DFT results

| crystal | space group | method | result |
|---|---|---|---|
| Ca4GaSn | C2/c, #15 | DFT-r2SCAN | unscreened free-carrier plasma energy ħω_p 2.24 eV; minimum unscreened plasma energy over polarizations 0.92 eV; lowest-energy plasmon 11.05 eV; solar-weighted absorptance of an optically thick sample 50 %; visible light transmittance of a 10 nm film 32 %; width of the hyperbolic frequency range 0.16 eV |
| Zr2TaGe2 | P4/mbm, #127 | DFT-r2SCAN | unscreened free-carrier plasma energy ħω_p 3.49 eV; minimum unscreened plasma energy over polarizations 3.26 eV; lowest-energy plasmon 18.56 eV; solar-weighted absorptance of an optically thick sample 48 %; visible light transmittance of a 10 nm film 29 %; width of the hyperbolic frequency range 0.00 eV |
| Sr2PtAu | Amm2, #38 | DFT-r2SCAN | unscreened free-carrier plasma energy ħω_p 4.13 eV; minimum unscreened plasma energy over polarizations 3.21 eV; lowest-energy plasmon 1.17 eV; optical transparency window width ΔE above the plasmon 0.00 eV; solar-weighted absorptance of an optically thick sample 54 %; visible light transmittance of a 10 nm film 35 % |
| ZnGa2Al9 | P4/mmm, #123 | DFT-r2SCAN | unscreened free-carrier plasma energy ħω_p 11.13 eV; minimum unscreened plasma energy over polarizations 10.93 eV; lowest-energy plasmon 15.34 eV; localised surface plasmon Q factor (−ε_1/ε_2) for 633 nm light 1.7; solar-weighted absorptance of an optically thick sample 10 %; visible light transmittance of a 10 nm film 7 % |